[HSE06] YC (Cmcm): unit cell volume = 127.8 Å³, number of atoms in the cell = 8
[r²SCAN+U] Co1 Li2 O20 P4 Ti4 (P1, No. 1): unit cell volume = 687.6 Å³, number of formula units Z = 2, volume per atom = 11.09 Å³
[r²SCAN] Al2 Mn2 Si1 (P-3m1, No. 164): unit cell volume (Z = 1) = 72.31 Å³
[SCAN0] As2 Cu1 Ga3 Se2 (P-4m2, No. 115): unit cell volume = 175.7 Å³, number of atoms in the cell = 8, volume per atom = 21.97 Å³
[r²SCAN] Ba2Sn (Fm-3m): unit cell volume = 598.1 Å³, number of formula units Z = 4, volume per atom = 49.84 Å³
[HSE06+D3] C11H8BrN3O (P-1): unit cell volume = 521.7 Å³, number of formula units Z = 2
[r²SCAN] Cs3Au3Sb2 (R-3m): unit cell volume (hexagonal axes, Z = 3) = 903.8 Å³
[r²SCAN] Ti2Nb6Sn (C2/m): unit cell volume = 327.6 Å³, number of formula units Z = 2, volume per atom = 18.20 Å³
[r²SCAN] As1 S6 Sc5 (P1, No. 1): unit cell volume (Z = 1) = 255.7 Å³, volume per atom = 21.31 Å³
[HSE06] Al1 Au1 N2 Zr4 (P-6m2, No. 187): unit cell volume (8 atoms) = 130.5 Å³
[MACE-MPA-0 (machine-learned potential)] Ba2SrZr2SnO9 (P3m1): unit cell volume (15 atoms) = 223.6 Å³
[r²SCAN] Gd1 O4 Zn3 (P2_1/m, No. 11): unit cell volume (80 atoms) = 1050 Å³, volume per atom = 13.12 Å³
[SevenNet-0 (machine-learned potential)] ordered InP0.5Sb0.5 (P3m1, No. 156): unit cell volume (4 atoms) = 125.7 Å³, volume per atom = 31.42 Å³
[r²SCAN] Cu1 I1 K1 O5 (C2/c, No. 15): unit cell volume = 476.5 Å³, number of formula units Z = 4
[MS0] ordered Cs0.5K0.5NaSe (P4mm, No. 99): unit cell volume (6 atoms) = 191.0 Å³
[PBE] Ga1 Li1 O2 (I4_1/amd, No. 141): unit cell volume = 144.5 Å³, number of atoms in the cell = 16
[rev-vdW-DF2] Cu1 Ga1 Pt2 (Fmmm, No. 69): unit cell volume = 225.6 Å³, number of atoms in the cell = 16
[r²SCAN+D3(BJ)-ATM] B3 C1 Nb2 Ta2 W4 (Cm, No. 8): unit cell volume = 323.6 Å³, number of formula units Z = 2
[revPBE+D3(BJ)] Cs2AgInCl6 double perovskite: unit cell volume = 1186 Å³, number of formula units Z = 4
[PBE] HfTa2O4N2 (C2/c): unit cell volume (36 atoms) = 421.6 Å³
[r²SCAN] Gd2 O24 Sr21 (P2/m, No. 10): unit cell volume (Z = 1) = 811.2 Å³
[PBEsol] B2 In1 (P6/mmm, No. 191): unit cell volume (Z = 1) = 34.56 Å³
[PBEsol] Lu2 S1 Se3 Tl2 (P3m1, No. 156): unit cell volume = 208.1 Å³, number of formula units Z = 1
[RPBE] ordered Ba0.5Sr0.5TiO3 (Pm, No. 6): unit cell volume (10 atoms) = 134.9 Å³
[PBE] Mo1 N3 W2 (P-6m2, No. 187): unit cell volume = 62.27 Å³, number of formula units Z = 1, volume per atom = 10.38 Å³
[PET-MAD-S 1.6 (machine-learned potential)] Ge1 N2 O1 Si1 (Cm, No. 8): unit cell volume (10 atoms) = 128.7 Å³
[PET-OMat-S (machine-learned potential)] LaCuSi (P4/nmm): unit cell volume (Z = 2) = 125.5 Å³
[PBE] CsKNaSb (P-3m1): unit cell volume (Z = 2) = 345.1 Å³
[PET-OMAD-S (machine-learned potential)] Al2 As4 Ga5 P3 (R3m, No. 160): unit cell volume (hexagonal axes) = 908.6 Å³, number of formula units Z = 3
[PET-MAD-S 1.6 (machine-learned potential)] Al1 Ga3 P5 Tl1 (R3m, No. 160): unit cell volume (hexagonal axes) = 649.7 Å³, number of atoms in the cell = 30
[r²SCAN+rVV10] Hg1 P2 Sn2 Yb1 (P-3m1, No. 164): unit cell volume (Z = 1) = 145.6 Å³
[PBE] Ag1 Co1 (P-6m2, No. 187): unit cell volume (2 atoms) = 29.26 Å³, volume per atom = 14.63 Å³